Computed values

Within DD-r²SCANH, tin monoxide (SnO) (Pmn21) is found to have a theoretical band-gap energy of 2.51 eV. Experiment gives SnO (P4/nmm) a band gap of 0.7 eV (indirect, approximate).
Within HISS, Ag3In intermetallic (C2/m) is found to have a density of electronic states g(E) within roughly 0.4 eV on either side of the Fermi level of 0.257 states/eV per atom.
ordered Ga0.75Al0.25P (I-42m) was studied in DFT (r2SCAN), where its volume per atom equals 20.3 Å³ per atom.
Within hybrid DFT (HSE06), C16H16Cl2N4O6 (P-1) is found to have a theoretical band-gap energy of 3.59 eV.
Within r²SCAN shifted to the HSE06 gap, ordered Cs0.5Li0.5PO3 (Fdd2) is found to have a refractive index n along [100] at λ = 589 nm of 1.57, a refractive index for 589 nm light polarised parallel to the b-axis of 1.57 and a n (E ∥ c, λ = 589 nm) of 1.56.
amorphous Al₂₅.₇Mg₇.₂B₅.₉Si₃.₄O₅₀.₉N₆.₉ was studied in r²SCAN+rVV10 (remark: a learned potential made the glass), where its ion-clamped dielectric constant equals 2.85 and its static dielectric constant ε0 equals 7.83.
chromium titanium oxide (CrTi2O5) (P-1) was studied in PBEsol+DMFT at 600 K, where its magnetic-ion character at the poorer band edge in DMFT, set to 0 if gapless or if a wide band determines the gap equals 55 %.
Hf3Cu4Zn2 intermetallic (C2/m) was studied in DFT (r2SCAN), where its elastic stiffness C44 equals 46.7 GPa, its elastic stiffness C55 equals 30.0 GPa, its elastic stiffness C66 equals 60.8 GPa, its elastic stiffness C15 equals -35.4 GPa, its elastic stiffness C25 equals 12.2 GPa and its elastic stiffness C35 equals -31.3 GPa.
Mo2Fe3Co (P63/mmc) was studied in DFT (r2SCAN), where its CIE L* equals 83, its colour parameter a* equals 1, its CIELAB b* (+ yellow, − blue) equals 0.00 and its C*ab equals 1.
Within hybrid DFT (HSE06), yttrium silicide (Y3Si2) (P4/mbm) is found to have an incompressibility of 80 GPa.
As (Cmce) was studied in HSE06 + SOC, where its undoped Seebeck coefficient at room temperature in the density-of-states scattering model equals -259 μV/K, its undoped Seebeck coefficient at 600 K in the density-of-states scattering model equals -153 μV/K and its undoped Seebeck coefficient at 900 K in the density-of-states scattering model equals -98 μV/K.
Within r²SCAN+rVV10, amorphous Si56Al24B20 oxynitride with 49% N (remark: a learned potential made the glass) is found to have a ρ of 2.629 g/cm^3, an E of 136.249 GPa, a mean coordination of the cations of 3.816, an average bond length of 1.689 angstrom and a ΔEf of -1.929 eV per atom.
Within hybrid DFT (HSE06), the (0 1 0) surface plane of barium yttrium indium selenide (Ba2YInSe5) (Cmc21) (Se-terminated, with InSe beneath, from the bulk band edges) is found to have a CBM depth below vacuum of 4.26 eV.
Within DFT (r2SCAN), ordered Ta0.25Nb0.75 (P2/m) (lattice parameters set to TaMo3 values) is found to have an electron-phonon coupling strength λ of 1.164 and an electron mean free path at room temperature of 3.128 nm.
Ir3Te4S2 (C2/m) was studied in DFT (r2SCAN), where its Ir–S nearest-neighbor distance equals 2.44 angstrom and its Ir–Te nearest-neighbor distance equals 2.59 angstrom.
FeRh2Pt5 intermetallic (Fmmm) was studied in DFT (r2SCAN), where its absolute value of the spin moment μS at the Fe site (SOC included) equals 3.48 Bohr magnetons, its absolute value of the spin moment μS at the Rh site (SOC included) equals 0.86 Bohr magnetons, its absolute value of the spin moment μS at the Pt site (SOC included) equals 0.35 Bohr magnetons and its net spin moment with SOC equals 6.71 μB per formula unit.
calcium ruthenium copper germanide (Ca2RuCu3Ge4) (P-4m2) was studied in DFT (r2SCAN), where its unscreened intraband plasma energy equals 4.75 eV, its minimum unscreened plasma energy over polarizations equals 2.43 eV, its lowest bulk plasmon energy equals 15.13 eV, its −ε1/ε2 at 633 nm equals 0.60, its solar absorptance αs (opaque) equals 36 % and its T_lum (film thickness 10 nm) equals 35 %.
Within r²SCAN+rVV10, K5SbO4Br2 (Amm2) is found to have a Sb–O nearest-neighbor distance of 1.89 angstrom, a K–O nearest-neighbor distance of 2.67 angstrom and a K–Br nearest-neighbor distance of 3.10 angstrom.
Sc5Pd4Ag intermetallic (P4/mmm) was studied in DFT (r2SCAN), where its shear elastic modulus equals 37.4 GPa, its E equals 101 GPa, its Poisson ratio (ν) equals 0.35, its mass density equals 6.90 g/cm^3, its bulk modulus under hydrostatic loading equals 113 GPa and its universal anisotropy index A^U equals 0.16.
Within hybrid DFT (HSE06), yttrium tin telluride (Y2SnTe4) (Cm) (at 0.5 GPa) is found to have a longest Y–neighbour distance in the first coordination sphere of 3.154 angstrom and a ΔV/V0 of -1.514 %.
The (21-30) surface plane of Th2ReAl3 intermetallic (P63/mmc) was studied in r²SCAN+rVV10, where its electron work function equals 3.60 eV.
Within DD-r²SCANH, MgZnGeS4 (I-4) (-2.4% uniaxial strain along [110]) is found to have a theoretical smallest valence-to-conduction band gap at the same k-point of 4.100 eV.
Within PET-OMat-S (machine-learned potential), Pt4Ru5 intermetallic (I4/mmm) (remark: without LO-TO splitting) is found to have a top zone-centre optical mode of 219 cm⁻¹.
Within hybrid DFT (HSE06), rubidium neptunium sulfide (Rb2NpS3) (C2/m) is found to have a theoretical band-gap energy of 2.57 eV.
Within DFT (r2SCAN), cadmium gallium tin arsenide (CdGa2SnAs4) (I-4) is found to have a mass density of 5.49 g/cm^3, an E_compound − E_competing phases of 19 meV/atom and a cohesive energy of 2.99 eV per atom.
U2Fe3IrP4 (P-4m2) was studied in DFT (r2SCAN), where its volume per atom equals 14.3 Å³ per atom.
C4H8N2O5 (P21/c) was studied in r²SCAN+rVV10, where its N 2p orbital occupancy per atom equals 3.9 and its centre of gravity of the occupied N 2p states with respect to the top of the valence band equals -5.59 eV.
Within DFT (r2SCAN), the (001) surface of Nb5Ge (Cmmm) (ending in Nb2Ge over 3 Nb and, on the other side, ending in 3 Nb over Nb2Ge) is found to have a γ_avg of 2.39 J/m^2 and a mean direction-averaged surface stress (tensile positive) of 3.3 N/m.
Within MGGAC, HfTiBr6 (P-31m) (remark: doubtful: the k-mesh, or the interpolation on it, may be too coarse) is found to have a maximum atom-resolved spin moment of 0.677 Bohr magnetons.
cesium gold arsenide (Cs2AuAs) (Cmcm) was studied in DFT (r2SCAN), where its formation energy from the elements equals -0.63 eV per atom.
Within DFT (r2SCAN), the (120) surface of Cu2FeSiS4 (Pmn21) (ending in CuS over FeS and CuS) is found to have a local moment on the iron atoms nearest the surface of 3.24 Bohr magnetons.
Within r²SCAN+U and HSE06, magnesium niobium vanadium oxide (Mg2NbVO6) (R3) is found to have an elastic stiffness C11 of 319 GPa, an elastic stiffness C12 of 137 GPa, an elastic stiffness C13 of 114 GPa, an elastic stiffness C33 of 296 GPa, an elastic stiffness C44 of 71.7 GPa and an elastic stiffness C14 of 7.2 GPa.